First-principles data

Q: What does r²SCAN with HSE06 band edges give for Vac_Sr in pseudowollastonite-type SrSiO3 (Wyckoff site 4c, atomic coordinates 0.25, 0.25, 0) (remark: further charges may be stable)?
A: The ZPL (e⁻ capture at q = -1) is 3.99 eV, the lattice relaxation energy for electron capture by the -1 charge state is 1.37 eV, the average phonon energy ⟨ħω⟩ for electron trapping at a defect of charge -1 is 79 meV, the lower-bound Huang-Rhys factor for capture of an electron by the defect with charge -1 is 17.2, the classical ΔEb for nonradiative electron capture at charge -1 is 1.26 eV and the peak emission energy Eem for electron capture at charge -1 (if radiative) is 2.63 eV.

Task: estimate the r2SCAN result for GaPd2Zr2Sb in I-42d.
Answer: electron effective mass in the ab plane 0.62 mₑ and effective electron mass in the c direction 0.84 mₑ

Task: estimate the HSE06 result for pseudobrookite-type TiGa2O5.
Answer: electronic contribution to the dielectric constant 4.08, refractive index 2.02, birefringence δ 0.074, R (below Eg) 0.114 and electronic dipole polarizability 10.7 Å³ per formula unit

Task: estimate the r2SCAN result for Pd4RuTi5 in P4/mmm.
Answer: average Ti Bader charge 1.35 e, average Ru Bader charge -1.54 e and average Pd Bader charge -1.30 e

Q: What does r2SCAN give for the IrMg–Al2O3 interface (remark: a learned potential made the glass)?
A: The work function of the separated electrode is 3.266 eV and the work per unit area to separate the interface without relaxation is 2.118 J/m^2.

Q: What does r²SCAN+U give for MoCa2Na3O6 in C2/m?
A: The hole effective mass along the b axis is 31 mₑ and the hole mass along an axis tilted 13° from [101] is 42 mₑ.

Q: What does r2SCAN give for YMgGaS4 in Imma (at 300 K)?
A: The 3rd-order/2nd-order force ratio in percent for thermal displacements with classical statistics is 20, the percentage of the inverse lifetime of heat-carrying phonons due to four-phonon collisions is 7 and the percentage contribution of tunneling to thermal conductivity is 5.

Q: What does MACE-MPA-0+D3(BJ) (machine-learned potential) give for Bi2TeO6 in Cmce?
A: The ΔHf is -1.4 eV/atom.

Q: What does r2SCAN give for Ni19Pr5 in R-3m (remark: 4f moments left out)?
A: The d ln μ/d ln V of the magnetic moment μ is 1.83 and the bulk modulus (K) is 140 GPa.

Q: What does r2SCAN give for the (001) surface plane of PtLa2O2 in I4/mmm (half a layer of Pt termination above La)?
A: The occupied surface-state energy referenced to the valence band top is 0.15 eV and the isotropic part of the surface stress tensor (positive for tension) is -1.1 N/m.

Q: What does r2SCAN give for Pd3W in I4/mmm (uniaxial strain ∥ [110]: +1%)?
A: The minimum optical phonon frequency ω_min at the Γ point (imaginary modes negative) is 112.6 cm^-1.

Q: What does r2SCAN give for Mn2SbVO6 in P21/c (remark: not the ground state)?
A: The atomic volume is 11 Å³/atom.

Q: What does r2SCAN give for Pr4Na5Ge4O16F in I-4?
A: The D_calc is 4.92 g/cm^3 and the formation energy ΔEcp relative to the most competing phases is 5 meV/atom.

Task: estimate the r²SCAN+U result for BaLa3Mn4O12 in Pmm2.
Answer: ρ × λ (worst axis) 37.4 ×10⁻¹⁶ Ω m² and spin polarization P of the electric current 100 %

Task: estimate the HSE06 result for SnBa2CsS4Cl in I4/mcm.
Answer: theoretical smallest valence-to-conduction band separation at the same k-point 3.44 eV, theoretical SOC-corrected band gap 3.37 eV and theoretical spin-orbit-corrected direct band-gap energy 3.44 eV
When SnBa2CsS4Cl (α, monoclinic) is measured, the band gap is 2.6 eV.

Task: estimate the LDA result for PdTeSe in P3m1.
Answer: density of states within about 0.2 eV of the Fermi energy 0.458 states/eV per atom and average Fermi velocity 5.962 10⁵ m/s

Task: estimate the r²SCAN+U result for MoSi2O6 in C2/c.
Answer: electron DOS mass mde 7.2 mₑ, effective density of states in the conduction band at 300 K 4.8e+20 per cm³, energy separation to the next conduction band of the same spin 0.20 eV, energy offset to the CBM of the other spin channel 1.22 eV, effective mass (holes) 4.7 mₑ and DOS effective mass m*_DOS (holes) 4.2 mₑ

Q: What does r2SCAN give for Al4Pd8Ca in I4/mmm?
A: The Vzz(Ca) is 0.72 ×10²¹ V/m², the calcium electric field gradient (EFG) asymmetry parameter is 0.00, the unsigned quadrupole coupling constant (QCC) of Ca is 0.706 MHz, the highest nuclear quadrupole resonance frequency of calcium is 0.151 MHz, the Vzz(Al) is 1.90 ×10²¹ V/m² and the aluminum electric field gradient (EFG) asymmetry parameter is 0.13.

Task: estimate the r²SCAN+rVV10 with HSE06 band edges result for Pmc21 InGaN2(100) [wurtzite (11-20)] grown on P4/nmm LaSF(001).
Answer: valence-band offset (InGaN2 minus LaSF) 0.40 eV and conduction-band offset (InGaN2 minus LaSF) -0.36 eV

Q: What does r2SCAN give for the (100) surface plane of Al2Ca4Si2O11 in C2 (Ca termination above half a layer of O and O)?
A: The theoretical surface bandgap Eg is 3.99 eV.

Q: What does PBEsol give for Li2LaAlO4 in I-42m?
A: The static εr is 14.

Task: estimate the HSE06 result for P segregated at the SiO2/Si(110) interface on the Si site, graded interface model (at a coverage of 1.59 × 10¹⁴ atoms cm⁻²) (remark: a nearly equal site gives another shift; an idealized interface; this method failed its lab check).
Answer: dopant segregation energy (interface minus Si bulk) 0.00 eV

Task: estimate the r²SCAN with HSE06 band edges result for H_i in SnTe3O8 in Ia-3 (optimal growth conditions for forming the defect).
Answer: energy of formation for net charge +1 with the electron chemical potential at the VBM -2.19 eV and energy of formation for net charge -1 with the electron chemical potential at the VBM 5.42 eV

Q: What does PBEsol give for Sb2As5P5 in Pc (2/2 superlattice)?
A: The D_calc is 5.172 g/cm^3, the nearest-neighbor distance averaged over all atoms is 2.409 angstrom, the lattice parameter a is 5.541 angstrom, the lattice constant b is 7.448 angstrom, the lattice parameter c is 13.00 angstrom and the interaxial angle β in the conventional cell is 112.3 °.

Task: estimate the r²SCAN+U result for Sn2CuBa2F14 in C2/c.
Answer: 5p-projected electron count per Ba site in the occupied bands 6.0, band center ε_5p − E_VBM of occupied Ba states -9.39 eV, 3d-projected electron count per Cu site in the occupied bands 9.1, band center ε_3d − E_VBM of occupied Cu states -2.08 eV, 5s-projected electron count per Sn site in the occupied bands 0.5 and band center ε_5s − E_VBM of occupied Sn states -6.42 eV

Task: estimate the r²SCAN+rVV10 result for Sn13.2In9.7Si7.9Ga5O64.2 glass (remark: a learned potential made the glass).
Answer: electronic dielectric constant εel 3.69 and static dielectric constant 12.3

Q: What does r2SCAN give for Ag3CuSc2 in P4mm?
A: The elastic modulus c11 is 126 GPa, the elastic modulus c12 is 95.8 GPa, the elastic modulus c13 is 75.9 GPa, the elastic modulus c33 is 170 GPa, the elastic modulus c44 is 47.5 GPa and the elastic modulus c66 is 84.9 GPa.

Task: estimate the r2SCAN result for Cr12BP3 in P1.
Answer: DOS(EF) 0.39 per eV per atom

Task: estimate the r²SCAN-L result for WVNbSi6 in Fmm2 (remark: doubtful: it includes the strain energy of another functional's geometry).
Answer: ΔHf -0.3 eV/atom

Task: estimate the r2SCAN result for Al4Ti2C5 in R-3m.
Answer: ε2^inter(0.5 eV) 6.0, ε2^inter(0.75 eV) 14, ε2^inter(1 eV) 11, ε2^inter(1.25 eV) 9.7, ε2^inter(1.5 eV) 14 and ε2^inter(2 eV) 10

Task: estimate the HSE06 result for Fe2MgBa2B2P4O18 in P1.
Answer: max. abs. magnetic moment per Fe atom (within atomic spheres) 3.44 Bohr magnetons

Task: estimate the r²SCAN+rVV10 result for InCdKCl4 in P21/m.
Answer: ⟨V_Bader⟩(K) 21.3 Å3, ⟨V_Bader⟩(Cd) 19.1 Å3, ⟨V_Bader⟩(In) 30.1 Å3 and ⟨V_Bader⟩(Cl) 34.2 Å3